Computed values

r²SCAN+rVV10 run on Bi2Ge2S5 in P-3m1 finished: field gradient Vzz (Bi) = 0.32 ×10²¹ V/m², field gradient's asymmetry (Bi) = 0.00, quadrupole coupling size (Bi) = 3.24 MHz, highest NQR line (Bi) = 0.540 MHz, field gradient Vzz (Ge) = 0.162 ×10²¹ V/m², field gradient's asymmetry (Ge) = 0.00
r²SCAN+rVV10 with HSE06 band edges run on aluminum fluoride (11-20)/Bi2Se3O10(110) finished: valence offset (film less substrate) = -3.47 eV
r²SCAN+SOC run on SeS in P212121 finished: valence spin splitting = 11 meV, conduction spin splitting = 8 meV, conduction spin splitting coefficient α = 0.10 eV Å
HSE06 run on KCeVO5 in C2/c finished: calculated least direct gap = 3.93 eV, calculated band gap with spin-orbit coupling = 3.85 eV, calculated least direct gap with spin-orbit coupling = 3.85 eV
r²SCAN run on Ni5ZrSc4 in P4/mmm finished: reflectance (450 nm) = 38 %, reflectance (550 nm) = 38 %, reflectance (633 nm) = 38 %, reflectance (650 nm) = 39 %
HSE12s run on Cr3W3C2N4 in P3m1, lattice fixed to that of Nb3Cr3C2N4 finished: net moment = 0.57 μB/atom
PET-MAD-S 1.6 (machine-learned potential) run on WZr2Si2 in P4/mbm finished: volume = 16.9 Å³/atom
r²SCAN run on Sc2BeS4 in Fd-3m finished: bulk modulus = 86 GPa